PBEsol gives Nb2SC MAX phase (P63/mmc) an intrinsic resistivity at 300 K of 28 μΩ-cm. r²SCAN gives SrAl$_4$ intermetallic (No. 139) an intrinsic resistivity at 300 K of 22 μΩ-cm. r²SCAN gives ThYSbTe (No. 123) an intrinsic resistivity at 300 K of 33 μΩ-cm. PBEsol gives Ta2MoN3 (P-6m2) (remark: doubtful) an intrinsic resistivity at 300 K of 75 μΩ-cm. PBEsol predicts that rock-salt ZrC (Fm-3m) has an intrinsic resistivity at 300 K of 16 μΩ-cm. In experiments on ZrC (Fm-3m), the resistivity is 63.4 μΩ cm (293 K). PBEsol predicts that antiperovskite AlLa$_3$N (No. 221) has an intrinsic resistivity at 300 K of 32 μΩ-cm. r²SCAN gives Mo (+3% shear strain between [110] and [001]) an intrinsic resistivity at 300 K of 5 μΩ-cm. Experimentally, unstrained Mo (Im-3m) has a resistivity of 5.2 μΩ cm (293 K). r²SCAN gives In (No. 139) an intrinsic resistivity at 300 K of 10 μΩ-cm. Experimentally, it has a resistivity of 8 μΩ cm (293 K, bulk metal).